Computed values

According to r2SCAN+rVV10, C8H8N2O (P-1) has an average Bader charge of C of 0.36 e, an average Bader charge of H of 0.13 e, an average Bader charge of O of -1.26 e and an average Bader charge of N of -1.33 e.

At the r2SCAN+rVV10 level, monoclinic RuPbCl6 (C2/m, no. 12) shows an average Bader charge of Pb of 1.38 e, an average Bader charge of Ru of 1.40 e and an average Bader charge of Cl of -0.46 e.

At the r2SCAN with HSE06 band edges level, an O self-interstitial (O_i) in orthorhombic perovskite strontium zirconium oxide (Pnma, no. 62) (growth conditions giving the lowest defect formation energy) shows a formation energy for E_F in the middle of the band gap of 2.00 eV.

At the r2SCAN level, monoclinic Ta5InS8 (C2/m, no. 12) shows an occupied S 3p band center relative to the Fermi level of -4.83 eV.

At the DD-RSH-CAM level, tetragonal ordered ZnS0.5Se0.5 (P-4m2, no. 115) shows a calculated VBM–CBM gap of 3.42 eV.

At the r2SCAN+rVV10 level, tetragonal BeLiRbTe2 (I-4m2, no. 119) shows a zz component of the Te electric-field-gradient tensor in its principal axis system of -25.2 ×10²¹ V/m² and a η_Q(Te) of 0.88.

According to r2SCAN, tetragonal IrRhCo2Ti2Si2 (P-4m2, no. 115) has a zz component of the Ti electric-field-gradient tensor in its principal axis system of 0.84 ×10²¹ V/m², a η_Q(Ti) of 0.96, a size of the Ti NMR quadrupolar coupling C_Q of 5.04 MHz, a highest Ti NQR frequency of 0.974 MHz, a zz component of the Rh electric-field-gradient tensor in its principal axis system of 0.09 ×10²¹ V/m² and a η_Q(Rh) of 0.00.

According to r2SCAN with HSE06 band edges, interstitial O in wurtzite AlN (P63mc) (in the growth that favours it most) has a formation energy E_f of the defect with charge +2 for a Fermi level at the top of the valence band of 4.18 eV, a formation energy E_f of the defect with charge +1 for a Fermi level at the top of the valence band of 4.15 eV, a formation energy E_f of the defect with charge 0 for a Fermi level at the top of the valence band of 5.35 eV, a formation energy E_f of the defect with charge -1 for a Fermi level at the top of the valence band of 9.18 eV and a formation energy E_f of the defect with charge -2 for a Fermi level at the top of the valence band of 12.10 eV.

According to PET-OMat-S+D3(BJ) (machine-learned potential), AuAlS2 (P2/c) (+2.25% uniaxial strain along [001], other dimensions held) has a wavenumber of the lowest-lying optical phonon at the Brillouin zone centre (negative if imaginary) of 44.85 cm-1.

At the r2SCAN with HSE06 band edges level, Na on the Ca site (NaCa) in monoclinic NaCaSiO4H (P2_1, no. 4) (remark: further charges may be stable) shows an emission FWHM at 300 K for electron capture in charge state 0 of 1.00 eV.

At the r2SCAN+rVV10 level, glassy 91.9SiO2–8.1B2O3 (mol%) (remark: a learned potential made the glass) shows a mass density (ρ) of 2.126 g/cm3, a Young modulus of 53.600 GPa, an average cation coordination of 3.848, a bond length averaged over all bonds of 1.591 Å and an energy of formation from the elements of -2.917 eV atom⁻¹.

At the HSEsol level, α-phosphorus sesquisulfide shows a calculated minimum direct band gap of 3.43 eV.

At the r2SCAN+D3(BJ) level, monoclinic HgC4N2H4Br2 (C2/m, no. 12) shows a calculated widest DOS gap near the Fermi level E_F of 2.270 eV and a calculated gap between the highest occupied and lowest unoccupied levels of 2.270 eV.

According to r2SCAN, tetragonal Pt9Mg2Y (P4/mmm, no. 123) has a C_abs/V of a small sphere in water (400–700 nm) of 12 μm²/μm³ and a C_abs/V of a small sphere in water (700–1350 nm) of 5.2 μm²/μm³.

At the MACE-MPA-0 (machine-learned potential) level, monoclinic cadmium pyroniobate (C2/m, no. 12) shows an incompressibility of 71 GPa.

According to r2SCAN, NbV on amorphous Al2O3 (remark: a learned potential made the glass; this method failed a lab check: effective work function on HfO₂) has a metal gate effective work function of 3.717 eV.

At the r2SCAN level, Sc3Ag4Si4 (Immm) shows a plasma energy of 2.86 eV, a Fermi-surface rms average of v_F of 4.77 ×10⁵ m/s, a ρλ of 31.9 ×10⁻¹⁶ Ω m², a min. plasma freq. of 1.96 eV, a maximum plasma energy ħω_p of 3.60 eV and a resistivity–mean free path product along the best axis of 22.9 ×10⁻¹⁶ Ω m².

According to r2SCAN, trigonal InCaGe (P3m1, no. 156) has a calculated density of 4.853 g/cm3, an avg. NN distance r_NN of 2.816 Å, a unit-cell parameter a of 4.414 Å, a cell parameter along the c axis of 4.614 Å and an average Ca-site bond length (12 nearest neighbors) of 3.453 Å.

According to r2SCAN, triclinic W3TeO12 (P1, no. 1) has a Pugh's ductility index (B/G) of 0.83, a longitudinal speed of sound of 4.83 km/s, a transverse sound velocity of 3.28 km/s, an average speed of sound of 3.58 km/s, a Debye temperature θ_D of 457 K and a minimum phonon thermal conductivity of 1.2 W/(m·K).

According to r2SCAN with spin–orbit coupling, orthorhombic InPbKF6 (Imma, no. 74) has a valence-band spin splitting Δ_v of 0.00 meV, a spin-splitting parameter α of the valence band of 0.00 eV Å, a CB spin splitting of 0.00 meV and a spin-splitting parameter α of the conduction band of 0.00 eV Å.

According to r2SCAN with HSE06 band edges, Mg on Dy's site in Ba2DySbO6 (Fm-3m) has a zero-phonon transition energy for electron capture by the q = 0 defect of 4.79 eV, a relaxation energy E_rel (electron capture, initial charge 0) of 1.03 eV, a mean phonon energy ħω for electron capture at q = 0 of 50 meV, a Huang–Rhys factor (lower bound) for electron capture in the 0 charge state of 20.7, a classical barrier for electron capture by multiphonon emission at a center of charge 0 of 3.42 eV and an emission maximum assuming radiative electron capture by a center of charge 0 of 3.76 eV.

At the r2SCAN+rVV10 level, the orthorhombic V3B4(001)/tetragonal SnO2(110) interface shows a shortest interatomic distance across the interface of 1.81 Å and an interfacial dipole shift of -1.71 eV.

According to r2SCAN, the (010) surface of Sn2Nb2O7 (C2/m) (ending in Sn over 2 O) has a tensile surface stress τ averaged over in-plane directions of 0.8 N/m.

According to r2SCAN, orthorhombic Tb2B2C3 (Cmmm, no. 65) has a N(E_F) of 0.14 per eV per atom.

At the r2SCAN+U+rVV10 level, trigonal CrMgRbCl6 (P312, no. 149) shows a θ_CW of 2.0 K.

Measurements on unstrained Lu (P63/mmc) find an electron–phonon coupling constant of 0.31. At the PBEsol level, hexagonal close-packed lutetium ((11-20) biaxial strain, ε = +3%) shows a wavenumber of the lowest-lying optical phonon at the Brillouin zone centre (negative if imaginary) of 67.06 cm-1, a dimensionless electron–phonon coupling λ_el-ph of 0.598 and an electron MFP at 300 K of 2.384 nm.

At the HSE06 level, a Ni-on-Mg substitution (NiMg) in trigonal Mg2BaSb2 (P-3m1, no. 164) shows a (0/−) CTL above the VBM of 0.60 eV and a (0/−) CTL below the CBM of 0.76 eV.

At the r2SCAN level, tetragonal VLa3N5 (I4/mcm, no. 140) (remark: metallic, and in good metals electrons carry most of the heat) shows a Pugh's ductility index (B/G) of 2.26, a longitudinal speed of sound of 5.64 km/s, a transverse sound velocity of 2.98 km/s, an average speed of sound of 3.33 km/s, a Debye temperature θ_D of 401 K and a minimum phonon thermal conductivity of 1.1 W/(m·K).

At the r2SCAN+rVV10 level, P63/mmc Cr2AlC(10-10) on F-43m GaN(110) shows a shortest interatomic distance across the interface of 1.87 Å and an interfacial dipole shift of 0.09 eV.

At the r2SCAN level, trigonal HfBaSb2O8 (P-3m1, no. 164) shows a wavenumber of the lowest-lying optical phonon at the Brillouin zone centre (negative if imaginary) of -60.62 cm-1, a ⟨ε_∞⟩ of 3.296, a polarization-averaged long-wavelength refractive index of 1.815 and a birefringence Δn (n_e − n_o) of -0.027.

At the r2SCAN+rVV10 level, tetragonal SnRuBa (P4/nmm, no. 129) shows a formation energy of -0.37 eV atom⁻¹.

At the r2SCAN level, tetragonal TcFr4O5 (I4, no. 79) shows a volume magnetization μ_0M of 0.047 T.